First-principles data

| Compound | Symmetry | Case | Theory | Result | lab value |
|---|---|---|---|---|---|
| Sr₃Ag₂Sn₄ | C2/m | - | DFT (r2SCAN) | DOS at the Fermi level 0.54 per eV per atom | - |
| MnTe₂ | Pnnm | - | DFT (r2SCAN) | ΔE_f -0.38 eV atom⁻¹ | MnTe2 (Pa-3): formation enthalpy = -125.6 kJ/mol |
| MgGa₂S₄ | P-42m | - | SOGGA | min. optical phonon freq. at Γ (imag. as negative) 96.34 1/cm; mean clamped-ion dielectric constant 5.474; long-wavelength refractive index n_∞ averaged over polarisation directions 2.340; birefringence n_∥ − n_⊥ relative to the optic axis -0.122 | - |
| wurtzite GaN | - | Y replacing Ga (YGa) | hybrid DFT (HSE06) | magnetic moment (q = 0) 0 Bohr magnetons | - |
| YMgCrS4 | Imma | - | DFT (r2SCAN) | V_zz(Cr) -1.68 ×10²¹ V/m²; EFG asymmetry parameter η at the Cr site 0.23; magnitude of e²qQ/h at the Cr site 6.09 MHz; highest ν_NQR(Cr) 3.07 MHz | - |
| Zr12CdTlC6Te4 | P3 | - | DFT (r2SCAN) | volume per atom 18.3 Å^3/atom | - |
| NZP (NaZr₂(PO₄)₃) | - | - | DFT (r2SCAN) | electronic contribution to the dielectric constant 2.84; lattice contribution to the static dielectric constant 6.43; optical index n 1.68; optical birefringence 0.003; reflectance in the transparent region below the gap 0.065; electronic polarisability 23.3 Å³ per formula unit | - |
| RbK2Mn2F7 | I4/mmm | - | r²SCAN+U | rms displacement of F along c at 298 K 0.139 Å; u_rms,⊥c(F, 298 K) 0.158 Å | - |
| HgZn4Te5 | I-4 | interstitial H | the study of a defect in DD-RSH-CAM (with r²SCAN's lattice and size correction) | donor level below the CBM (DD-RSH-CAM) 0.79 eV; acceptor charge transition level (CTL) of the defect above E_V in DD-RSH-CAM 1.33 eV; min(E_T − E_V, E_C − E_T) for the deepest defect level in DD-RSH-CAM 0.79 eV; formation energy of interstitial H⁺ with the Fermi level at the valence band maximum (DD-RSH-CAM, H₂ gas reference) 1.01 eV | - |
| Co₂NiPt₃ | C2/m | - | DFT (r2SCAN) | ΔE_f -0.09 eV atom⁻¹ | - |
| Ba2MgBiSb | Cmc21 | (100) surface, ending in Ba2MgBiSb over Ba2MgBiSb | r²SCAN+rVV10 | change in distance of the outermost Mg atoms from the slab midplane on relaxation -0.06 Å; change in distance of the outermost Sb atoms from the slab midplane on relaxation -0.10 Å; change in distance of the outermost Bi atoms from the slab midplane on relaxation 0.15 Å | - |
| Gd₃Si₂S₈Br | C2/c | - | r²SCAN shifted to the HSE06 gap | principal refractive index at 589 nm (4° from a) 2.43; index of refraction along b at a wavelength of 589 nm 2.46; n(589 nm) nearly ⊥ ab 2.49 | - |
| triclinic Ag₂Mo₂O₇ | - | n-type conduction | r²SCAN with spin–orbit coupling | Seebeck coefficient α for a doping density of 1e+18/cm³ at 900 K -782 μV K⁻¹; Seebeck coefficient α for a doping density of 1e+19/cm³ at 900 K -584 μV K⁻¹; Seebeck coefficient α for a doping density of 1e+20/cm³ at 900 K -386 μV K⁻¹; Seebeck coefficient α for a doping density of 1e+21/cm³ at 900 K -189 μV K⁻¹ | - |
| Ca3Ir2Si3 | Pnma | 193Ir Mössbauer spectrum | DFT (r2SCAN) | isomer shift (IS) at the Ir site relative to Ir metal 0.70 mm/s | - |
| cubic perovskite RbMgF₃ | Pm-3m | - | DFT (r2SCAN) | Frohlich constant for electrons 3.29; e⁻ polaron binding energy 182 meV; electron-polaron mass m_pol 0.97 m₀; Fröhlich coupling constant α for holes 9.48; effective LO phonon energy ħω_LO 53 meV | - |
| anatase (TiO₂) | - | Fe replacing Ti (FeTi) | hybrid DFT (HSE06) | ZPL of the conduction-band-to-defect transition (initial charge state 0) 2.71 eV; structural relaxation energy after a defect of charge 0 captures an electron 1.13 eV; average phonon energy for electron capture in charge state 0 78 meV; Huang–Rhys factor S (lower bound, electron capture, q = 0) 14.4; classical electron capture barrier for charge state 0 0.55 eV; vertical emission energy for radiative electron capture by the 0 state 1.58 eV | - |